Calculations on BaPbZr2O6 (space group No. 107) with PBEsol yield a unit cell volume (Z = 2) of 292.3 Å³.
Calculations on Pt3NiAl4 (space group R3) with PBEsol yield a cell volume (hexagonal axes) of 333.5 Å³ and a number of atoms in the cell of 24.
With r2SCAN, we obtain for Hg12Cd11BO24 (space group No. 12) a unit cell volume of 1463 Å³, a number of formula units Z of 2 and a volume per atom of 15.24 Å³.
Calculations on Ba3VO4F (space group No. 140) with PBE+U yield a unit cell volume of 641.9 Å³ and a number of atoms in the cell of 36.
With r2SCAN, we obtain for GeSc2S2Te2 (space group No. 119) a unit cell volume of 353.3 Å³ and a number of formula units Z of 2.
Calculations on WCo7 (space group No. 187) with r2SCAN yield a unit cell volume of 88.64 Å³ and a number of atoms in the cell of 8.
Calculations on Ba2Sr3LaTe6 (space group C2/m) with r2SCAN+rVV10 yield a volume of the unit cell (Z = 2) of 915.1 Å³ and a volume per atom of 38.13 Å³.
With r2SCAN+rVV10, we obtain for IrGe2 (space group No. 58) a cell volume V (6 atoms) of 101.9 Å³ and a volume per atom of 16.98 Å³.
Calculations on SrAg2As2O7 (space group No. 1) with r2SCAN yield a unit cell volume of 171.8 Å³ and a number of atoms in the cell of 12.
With SevenNet-l3i5 (machine-learned potential), we obtain for YScIn2N4 (space group No. 160) a volume of the unit cell (hexagonal axes, 48 atoms) of 631.2 Å³.
With PET-MAD-S 1.6 (machine-learned potential), we obtain for Ag2Ru5 (space group I4/mmm) a unit cell volume (Z = 2) of 204.2 Å³.
With PET-OMat-S (machine-learned potential), we obtain for TiNi2As2 (space group No. 164) a cell volume of 76.13 Å³ and a number of formula units Z of 1.